compound; space group; functional; density [g/cm³]; energy above competing phases [meV/atom]; cohesive energy [eV/atom]
Ba2BiNbO6; R-3; r2SCAN; 7.08; 22; 5.68
orthorhombic MnTiO4; P21212; r2SCAN; 4.79; 43; 5.84